{"compound": "Nb1 Rh1 Si1", "space_group": "Pnma, No. 62", "method": "DFT (PBE)", "volume of the unit cell [Å³]": 178.1, "number of formula units Z": 4}
{"compound": "Pt5 Yb1", "space_group": "P6/mmm, No. 191", "method": "r2SCAN meta-GGA", "unit-cell volume (6 atoms) [Å³]": 107.5}
{"compound": "C4 Si1 Ta1 Ti6", "space_group": "P-6m2, No. 187", "method": "HSE12s", "volume of the conventional unit cell (Z = 1) [Å³]": 147.3}
{"compound": "Sr8RuIr3", "space_group": "Pm-3m", "method": "MACE-MPA-0 (machine-learned potential)", "cell volume V [Å³]": 396.8, "number of formula units Z": 1}
{"compound": "Al1 Ga1 Mg1 Se2 Te2", "space_group": "P1, No. 1", "method": "DFT (PBEsol)", "unit cell volume (Z = 1) [Å³]": 197.7, "volume per atom [Å³]": 28.24}
{"compound": "Cl6 K2 Ta1", "space_group": "Fm-3m, No. 225", "method": "DFT (PBEsol)", "cell volume V (Z = 4) [Å³]": 931.2}
{"compound": "Cu2MgGeTe4", "space_group": "I-42m", "method": "r2SCAN+rVV10", "volume of the unit cell [Å³]": 448.3, "number of formula units Z": 2}
{"compound": "Zn4S2SeTe", "space_group": "P4/mmm", "method": "SevenNet-0 (machine-learned potential)", "unit cell volume [Å³]": 155.4, "number of atoms in the cell": 8}
{"compound": "Mo1 Si6 Ta1 W1", "space_group": "Fmm2, No. 42", "method": "PET-MAD-S 1.6 (machine-learned potential)", "unit cell volume (36 atoms) [Å³]": 490.4}
{"compound": "B5 Ba3 O14 P1 Zn1", "space_group": "Pmn21, No. 31", "method": "r2SCAN+rVV10", "cell volume [Å³]": 594.7, "number of atoms in the cell": 48}
{"compound": "Mg2PbMnO6", "space_group": "R3", "method": "PET-OMat-S+D3(BJ) (machine-learned potential)", "unit-cell volume (hexagonal axes) [Å³]": 330.2, "number of atoms in the cell": 30, "volume per atom [Å³]": 11.01}
{"compound": "O3 Sb2", "space_group": "P21/c, No. 14", "method": "optB88-vdW", "remark": "doubtful: it relaxed to a cell whose proportions differ from the given one's by over 8%", "volume of the unit cell [Å³]": 342.4, "number of atoms in the cell": 20}
{"compound": "Ba2 Ca6 La3 Sr1", "space_group": "I4mm, No. 107", "method": "HISS", "volume of the conventional unit cell (24 atoms) [Å³]": 1150}
{"compound": "Al1 Ba1 F1 Si1", "space_group": "P4/nmm, No. 129", "method": "PET-MAD-S 1.6 (machine-learned potential)", "cell volume V [Å³]": 174.0, "number of formula units Z": 2, "volume per atom [Å³]": 21.75}
{"compound": "rhombohedral GeTe", "method": "DFT (PBE)", "unit cell volume (hexagonal axes, Z = 3) [Å³]": 167.1, "volume per atom [Å³]": 27.85}
{"compound": "H6 Li3 Rh2", "space_group": "I4/mmm, No. 139", "method": "r2SCAN meta-GGA", "conventional cell volume (22 atoms) [Å³]": 181.3}